DFT results

PBEsol gives Y2Ni3 (space group Cmce) a volume of the unit cell of 337.0 Å³ and a number of atoms in the cell of 20. HSE06 gives RbScI4O12 (space group C2) a volume of the unit cell (36 atoms) of 642.5 Å³ and a volume per atom of 17.85 Å³. PET-OMat-S (machine-learned potential) gives magnesium monoxide (space group I4/m) a volume of the conventional unit cell (16 atoms) of 232.3 Å³. PBE+U gives La2MnO4 (space group P42/ncm) a unit cell volume of 420.8 Å³ and a number of formula units Z of 4. r2SCAN+rVV10 gives KAs4O6I (space group P6/mmm) a cell volume V of 217.2 Å³ and a number of atoms in the cell of 12. r2SCAN+SOC gives Hg2SnSiAs4 (space group I-42m) a cell volume V of 417.6 Å³, a number of formula units Z of 2 and a volume per atom of 26.10 Å³. PET-OMat-S (machine-learned potential) gives Ba4Ir4Ga2SiGe (space group I4mm) a cell volume V of 663.5 Å³, a number of formula units Z of 2 and a volume per atom of 27.64 Å³. MACE-MPA-0+D3(BJ) (machine-learned potential) gives LiBa4Bi3O12 (space group Im-3m) a volume of the conventional unit cell (40 atoms) of 624.6 Å³. GAM predicts that Sc2HfC2 (space group Immm) has a cell volume V of 152.3 Å³, a number of atoms in the cell of 10 and a volume per atom of 15.23 Å³. MACE-MPA-0 (machine-learned potential) predicts that Nb3VAu4Al4 (space group C2/m) has a volume of the conventional unit cell (Z = 2) of 394.9 Å³. HSE06 predicts that YRu2In2C (space group P4/mmm) has a conventional cell volume (Z = 1) of 104.7 Å³. PBE+D3(BJ) gives Sn4S3Se5 (space group P3m1) a volume of the unit cell (12 atoms) of 276.4 Å³. MACE-MPA-0 (machine-learned potential) predicts that rock-salt yttrium monoarsenide (space group Fm-3m) has a unit cell volume of 199.6 Å³, a number of formula units Z of 4 and a volume per atom of 24.95 Å³. rev-vdW-DF2 predicts that BaSrAs (space group R-3m) has a unit cell volume (hexagonal axes) of 841.5 Å³, a number of atoms in the cell of 18 and a volume per atom of 46.75 Å³. r²SCAN gives NbReSi (space group P-62m) a conventional cell volume (Z = 3) of 133.7 Å³. PBEsol gives Bi2AsS2 (space group C2/m) a volume of the unit cell (20 atoms) of 496.5 Å³. PBEsol gives K2SnSe3 (space group P-1) a volume of the conventional unit cell of 394.3 Å³, a number of formula units Z of 2 and a volume per atom of 32.86 Å³. MS-B86bl gives Cu3VS3Te (space group R3m) a unit cell volume (hexagonal axes) of 507.4 Å³, a number of atoms in the cell of 24 and a volume per atom of 21.14 Å³. SevenNet-l3i5+D3(BJ) (machine-learned potential) predicts that KH2I (space group Pmmn) (remark: doubtful: it relaxed to a cell whose proportions differ from the given one's by over 8%) has a volume of the conventional unit cell (Z = 2) of 244.8 Å³ and a volume per atom of 30.60 Å³. PET-OMAD-S (machine-learned potential) gives Co2Al5 (space group P63/mmc) a unit cell volume (28 atoms) of 377.0 Å³. PBE gives cuprite (red copper oxide) a cell volume of 80.15 Å³ and a number of formula units Z of 2. r2SCAN+D3(BJ)-ATM gives YInS3 (space group Cm) a cell volume V of 254.6 Å³ and a number of atoms in the cell of 10. r²SCAN gives Nb2Cu5Al (space group Pmmm) a unit cell volume of 111.3 Å³ and a number of atoms in the cell of 8. r²SCAN gives PdSi23O48 (space group C2) a volume of the unit cell of 1837 Å³, a number of atoms in the cell of 144 and a volume per atom of 12.76 Å³.